Simulation summary

Crystal  Space group  System  Theory  Remark  Result  experiment
NdAuAl  Pnma, #62  -  r²SCAN  -  ratio of absorption cross-section to particle volume for a small sphere suspended in water at wavelengths of 400 to 700 nm 21 μm²/μm³; ratio of absorption cross-section to particle volume for a small sphere suspended in water at wavelengths of 700 to 1350 nm 5.7 μm²/μm³  -
HoPdIn  P-62m, #189  -  r²SCAN  -  Fermi-level DOS projected onto Ho 5d orbitals (per eV per Ho atom) 1.05; Fermi-level DOS projected onto Pd 4d orbitals (per eV per Pd atom) 0.18; Fermi-level DOS projected onto In 5s orbitals (per eV per In atom) 0.028; Fermi-level DOS projected onto In 5p orbitals (per eV per In atom) 0.78  -
Ni3PtAl4  P4/mmm  (001) surface, no spin  r²SCAN  -  surface energy σ 1.9 J/m2  -
BaF3  R-3m, #166  -  r²SCAN  -  band gap pressure coefficient 15.4 meV/GPa; calculated hydrostatic deformation potential of the gap (dE_g/dlnV) -1.07 eV; calculated volume deformation potential of the minimum direct band gap -1.06 eV; volume scaling exponent of the magnetic moment 0.07; bulk modulus B 69.3 GPa  -
Y3MgIr2PtZn2  Amm2, #38  -  r²SCAN  -  g(E_F) 0.59 per eV per atom  -
Heusler Co2TiSn  Fm-3m, #225  -  the RPA on formation and cohesion (on r2SCAN's orbitals)  -  cohesive energy E_coh from ACFDT-RPA 4.45 eV per atom  -
HfZrSi4C6  Cm, #8  -  HSE06  -  density ρ 5.222 g/cm³; mean nearest-neighbor separation 1.927 angstrom; unit-cell edge length a 5.570 angstrom; cell length b 9.889 angstrom; lattice constant c 5.569 angstrom; β angle of the conventional unit cell 109.7 degrees  -
cubic ScAl3(100) on orthorhombic SiSe2(110)  -  -  r2SCAN+rVV10  this method failed a lab check: work of separation  interfacial work of separation 0.59 J/m2  -
Cs3SnGe2Cl9  P-3m1, #164  -  r2SCAN+rVV10  -  Bader volume averaged over Cs sites 38.7 Å3; Bader volume averaged over Sn sites 20.4 Å3; Bader volume averaged over Ge sites 15.6 Å3; Bader volume averaged over Cl sites 31.7 Å3  -
Si channel with a HoO0.91N0.39 dielectric  -  -  dielectric-dependent PBE0  a learned potential made the glass; this method failed its lab check; 4f levels left out  calculated forbidden gap width of the dielectric 3.429 eV  -
(10-2)-oriented Na2Zn2O3 surface  P2_1/c, #14  terminated by Na over Zn, from the bulk band edges  r²SCAN  -  surface electron affinity χ 2.2 eV  -
RuRhPt  I4mm  -  r²SCAN  -  average volume per atom 14 Å3/atom  -
Ta2RhSe6  C2/m, #12  -  r2SCAN+rVV10  -  imaginary part of the interband dielectric function at 3 eV 9.9; imaginary part of the interband dielectric function at 5 eV 9.8  -
AgCu3  R-3m  (11-20) surface, 5.3 Å film  PET-OMat-S (machine-learned potential)  -  surface energy σ 1.2 J/m2  -
La2CrB10  Pbam, #55  -  r²SCAN  -  formation energy per atom -0.6 eV per atom  -
K2MgMo2O8·2H2O  P-1, #2  -  r²SCAN  -  G-modulus 19.4 GPa; elastic modulus 49.6 GPa; Poisson's ratio (μ) 0.28; density ρ 3.05 g/cm³; bulk modulus B 36.3 GPa; elastic anisotropy index Aᵁ 1.4  density 3.037 g/cm³ (triclinic, X-ray density, X-ray powder diffraction)
β-LiGaO2  -  -  a calculation of effective masses (r2SCAN on HSE06's structure, without spin-orbit coupling)  -  m*_DOS,e 0.42 m_e; density of states effective mass of holes m_dh 2.46 m_e; direction-averaged hole mass 1.96 m_e; smallest vertical gap to the next band up among states near the conduction band edge 3.14 eV; smallest principal value of the conduction-band effective mass tensor 0.41 m_e; electron effective mass in the heaviest direction 0.45 m_e  -
CaMoN3  C2/m, #12  -  r²SCAN  without LO-TO splitting  ω_max(Γ) 991 1/cm  -
Sr3Cr2ZrO9  C2, #5  -  r2SCAN+U  -  effective mass of conduction electrons along a direction inclined 6° to the reciprocal lattice vector a* 15 m_e; electron effective mass along the b axis 17 m_e  -
Cu2BeGeSe4  I-42m  (001) surface, ending in half a plane of Cu over 2 Se  r²SCAN  -  outward relaxation of surface Cu atoms relative to the slab center -1.02 angstrom  -
Na2TlPuCl6  R3, #146  -  r2SCAN+rVV10  -  ΔE_hull 56 meV atom⁻¹; crystal binding energy relative to isolated atoms 3.69 eV per atom; density ρ 4.16 g/cm³; spin-orbit-corrected formation energy per atom -2.038 eV per atom  -
Rb2(O2)F6  P1, #1  -  r²SCAN  -  calculated direct gap E_g^dir 1.87 eV  -
Sr3AgGa  Cmcm, #63  -  r2SCAN+rVV10  -  product of resistivity and electron mean free path along the least favourable axis 30.6 ×10⁻¹⁶ Ω m²  -
U2RuGa8  P4/mmm, #123  -  mBEEF  not the ground state; doubtful  maximum site-projected spin moment 2.028 μ_B  -
Mg2Ge0.971C0.029  Fm-3m, #225  randomly mixed alloy  r²SCAN  -  average volume per atom 21 Å3/atom  -
Al2O3–crystalline Mo3ZrN4 interface, interfacial oxygen 2 nm⁻²  -  -  r²SCAN  a learned potential made the glass; this method failed its lab check  effective work function of the metal on the dielectric 4.727 eV  -
Y4TiO4Se4  C2/m  -  HSE06+SOC  -  σ/τ (undoped, best-conducting axis, 600 K) 0.00036 ×10¹⁸ per Ω m s; σ/τ (undoped, best-conducting axis, 900 K) 0.028 ×10¹⁸ per Ω m s; second-largest eigenvalue of the σ/τ tensor at zero doping and 600 K 4.4e-05 ×10¹⁸ per Ω m s; second-largest eigenvalue of the σ/τ tensor at zero doping and 900 K 0.0036 ×10¹⁸ per Ω m s; undoped σ/τ along the least conducting axis at 600 K 1.1e-05 ×10¹⁸ per Ω m s; undoped σ/τ along the least conducting axis at 900 K 0.00085 ×10¹⁸ per Ω m s  -
amorphous In60Sn24Si16 oxide  -  -  r2SCAN+rVV10  a learned potential made the glass  density ρ 6.10 g/cm³  -
YSc2AuO  P4/mmm, #123  -  r²SCAN  -  ratio of absorption cross-section to particle volume for a small sphere suspended in water at wavelengths of 400 to 700 nm 22 μm²/μm³; ratio of absorption cross-section to particle volume for a small sphere suspended in water at wavelengths of 700 to 1350 nm 6.4 μm²/μm³  -
CaAl2TaS6  P2/m  -  r²SCAN  -  formation energy per atom -1.4 eV per atom  -
sternbergite (AgFe2S3)  Cmce  at 300 K  r²SCAN  -  intragrain lattice thermal conductivity along a for a grain size of 100 nm 1.2 W m-1 K-1; κ_L ∥ b (within one 100 nm grain) 1.0 W m-1 K-1; intragrain lattice thermal conductivity along c for a grain size of 100 nm 0.41 W m-1 K-1  -
FeNiP  I-4m2, #119  -  r²SCAN  -  AFM–PM transition temperature T_N 450 K; magnetic transition temperature (MFA) 593 K; bandwidth of the spin-wave dispersion 216 meV; speed of the fastest magnons 88 km s⁻¹  -